Simulation summary

r2SCAN with spin-orbit coupling, self-consistent run on W4FeCoB4 (P4/m, No. 83) finished: magnetic anisotropy energy density K calculated self-consistently with r²SCAN = -0.25 MJ/m³, E_MCA per magnetic atom (self-consistent r2SCAN+SOC) = -0.164 meV
r2SCAN with spin-orbit coupling, self-consistent run on NaMnCl3 (R-3, No. 148) finished: magnetic anisotropy energy density K calculated self-consistently with r²SCAN = -0.15 MJ/m³, E_MCA per magnetic atom (self-consistent r2SCAN+SOC) = -0.107 meV
r2SCAN with spin-orbit coupling, self-consistent run on ScWF6 (P4/m) finished: magnetic anisotropy energy density K calculated self-consistently with r²SCAN = 0.51 MJ/m³, E_MCA per magnetic atom (self-consistent r2SCAN+SOC) = 0.418 meV
r2SCAN with spin-orbit coupling, self-consistent run on MnRuIrGa (F-43m, No. 216) finished: magnetic anisotropy energy density K calculated self-consistently with r²SCAN = 12.64 MJ/m³, E_MCA per magnetic atom (self-consistent r2SCAN+SOC) = 4.271 meV
r2SCAN with spin-orbit coupling, self-consistent run on O3-LiFeO2 finished: magnetic anisotropy energy density K calculated self-consistently with r²SCAN = -1.57 MJ/m³, E_MCA per magnetic atom (self-consistent r2SCAN+SOC) = -0.358 meV
r2SCAN with spin-orbit coupling, self-consistent run on FeNi2Pt (P4/mmm, No. 123) finished: magnetic anisotropy energy density K calculated self-consistently with r²SCAN = 1.56 MJ/m³, E_MCA per magnetic atom (self-consistent r2SCAN+SOC) = 0.159 meV